crystal & symmetry & case & theory & remark & result & expt. \\
\hline
Al$_{14}$GaMg & Amm2, #38 & - & r2SCAN meta-GGA & - & elastic stiffness C44 34.9 GPa; elastic stiffness C55 17.5 GPa; elastic stiffness C66 18.3 GPa & - \\
Cu3CrS4 & I-42m & - & r2SCAN + SOC & - & μ$_{orb}$ of Cr (spins ∥ c) -0.017 μ_B; m$_{orb}$(Cr) for M ∥ a -0.017 μ_B & - \\
amorphous Ta31Hf28Ti21Ge20 oxide & - & - & r2SCAN+rVV10 & a learned potential made the glass & minimum thermal conductivity at 300 K (Cahill-Pohl model) 0.82 W m⁻¹ K⁻¹; glass-limit thermal conductivity from Cahill's formula for T ≫ Θ$_{D}$ 0.89 W m⁻¹ K⁻¹; compressional wave velocity 4.25 km/s; transverse sound velocity v$_{t}$ 2.36 km/s & - \\
Pu$_{2}$NpLi$_{3}$Te$_{6}$ & C2/m, #12 & - & r2SCAN+rVV10 & - & atomization energy per atom 4.00 eV/atom; ρ 7.03 g/cc; DFT+SOC formation energy -1.278 eV/atom & - \\
SeO$_{2}$ & Aea2, #41 & - & MGGAC & - & average electron effective mass 1.28 m₀ & - \\
Fe$_{7}$Si & I4/mmm, #139 & - & PET-OMat-S (machine-learned potential) & - & polycrystalline shear modulus in the Voigt-Reuss-Hill approximation 82.91 GPa; isotropic Young's modulus in the Voigt–Reuss–Hill (VRH) scheme 211.3 GPa; elastic stiffness coefficient c$_{11}$ 289.1 GPa; elastic stiffness coefficient c$_{12}$ 47.57 GPa; elastic stiffness coefficient c$_{13}$ 126.7 GPa; elastic stiffness coefficient c$_{33}$ 223.7 GPa & - \\
Sn$_{4}$Ag$_{2}$La$_{3}$ & C2/m, #12 & - & r2SCAN meta-GGA & - & density of states at the Fermi level 0.36 per eV per atom & - \\
Bi$_{4}$Mg$_{5}$Ca & P-3m1, #164 & evaluated at temperature T = 300 K & r2SCAN+rVV10 & - & cutoff frequency for 50% of the phonon heat transport 36 cm^-1; cutoff frequency for 90% of the phonon heat transport 78 cm^-1 & - \\
SnZn$_{2}$Ag$_{4}$ & I4/mmm, #139 & - & r2SCAN meta-GGA & - & mean atomic volume 18.1 Å3/atom & - \\
HfGeO$_{4}$(001) (scheelite structure)–Cu(111) interface & - & - & r2SCAN+rVV10 & - & interfacial spacing d 2.10 angstrom & - \\
CdPb$_{2}$I$_{6}$ & P-31m, #162 & -2.25% biaxial (0001) strain at constant perpendicular cell length & DFT-LDA & - & lowest q = 0 optical phonon frequency ν$_{opt}$ (minus sign if imaginary) 22.42 cm^-1 & - \\
CH$_{3}$Cl$_{3}$Te & P2$_{1}$/c, #14 & - & r2SCAN+rVV10 shifted to the HSE06 gap & - & photon energy hν at the 1 per micron onset of direct absorption 4.08 eV; calculated offset of the absorption onset above the band gap 0.11 eV; photon energy hν at the 10 per micron onset of direct absorption 4.32 eV; direct absorption coefficient at 589 nm 0.00 per μm; maximum theoretical PV efficiency for a 0.5-micrometer-thick absorber (direct absorption only) 0.0 % & - \\
AuRh$_{4}$Ti$_{3}$ & R-3m, #166 & - & r2SCAN meta-GGA & - & worst-axis resistivity scaling figure of merit ρ$_{0}$ × λ 23.4 ×10⁻¹⁶ Ω m² & - \\
NbCa$_{3}$N$_{3}$ & Cmcm, #63 & - & r2SCAN meta-GGA & - & electron mass parallel to the c-axis 0.32 m₀; effective electron mass in the b direction 1.2 m₀; electron effective mass along a 1.3 m₀ & - \\
ZnNb$_{4}$ & Fmmm, #69 & - & r2SCAN meta-GGA & - & absorptive part of the interband relative permittivity at 0.5 eV 116; absorptive part of the interband relative permittivity at 0.75 eV 84; absorptive part of the interband relative permittivity at 1 eV 41; absorptive part of the interband relative permittivity at 1.25 eV 29; absorptive part of the interband relative permittivity at 1.5 eV 23; absorptive part of the interband relative permittivity at 2 eV 21 & - \\
RbSn4S8 & C2/m & - & r2SCAN+rVV10 & - & Sn 5s projected DOS at the Fermi level (states/eV per Sn atom) 0.29; Sn 5p projected DOS at the Fermi level (states/eV per Sn atom) 0.017; S 3p projected DOS at the Fermi level (states/eV per S atom) 0.20 & - \\
Ag$_{2}$FeZr$_{6}$ & P-62m, #189 & - & r2SCAN meta-GGA & - & unscreened plasma frequency 2.30 eV; root-mean-square Fermi velocity 2.14 ×10⁵ m/s; ρ$_{0}$ × λ 22.4 ×10⁻¹⁶ Ω m²; minimum plasma frequency 1.76 eV; Drude plasma energy (maximum over directions) 3.11 eV; ρ × λ (best axis) 13.2 ×10⁻¹⁶ Ω m² & - \\
Au$_{3}$In/O-terminated diamond(100) Schottky contact & - & - & r2SCAN with HSE06 band edges & this method failed its lab check & barrier height Φ$_{Bn}$ 3.45 eV; barrier height Φ$_{Bp}$ 1.84 eV & - \\
Mg$_{2}$SiO$_{4}$ & Cmc2$_{1}$, #36 & - & DFT (PBEsol) & - & calculated band-gap energy 4.70 eV & Mg2SiO4 (forsterite, Pnma): band gap = 7.8 eV \\
CoMnSb & Fm-3m, #225 & - & r2SCAN meta-GGA & - & elastic stiffness C11 194 GPa; elastic stiffness C12 54.3 GPa; elastic stiffness C44 68.3 GPa & - \\
Ir$_{4}$HfMg$_{3}$ & P4/mmm, #123 & - & r2SCAN meta-GGA & - & real part of the dielectric constant at a wavelength of 633 nm 0.24; imaginary part of the dielectric constant at a wavelength of 633 nm 24 & - \\
(010) Cd$_{3}$Se$_{2}$Te surface & Cc, #9 & 7.6 Å slab & DFT (PBEsol) & - & calculated direct band gap 1.311 eV & - \\
AgF$_{3}$ & P6$_{1}$22, #178 & - & r2SCAN meta-GGA & - & elastic stiffness C11 45.2 GPa; elastic stiffness C12 26.5 GPa; elastic stiffness C13 33.3 GPa; elastic stiffness C33 72.1 GPa; elastic stiffness C44 23.1 GPa & - \\
Ga$_{6}$Pd$_{4}$Ba & P-6m2, #187 & - & r2SCAN meta-GGA & - & Ba 5p electron count per atom (filled states) 5.9; centre of gravity of the occupied Ba 5p states with respect to the Fermi energy -13.21 eV; Pd 4d electron count per atom (filled states) 9.3; centre of gravity of the occupied Pd 4d states with respect to the Fermi energy -3.42 eV; Ga 4s electron count per atom (filled states) 1.2; centre of gravity of the occupied Ga 4s states with respect to the Fermi energy -6.15 eV & - \\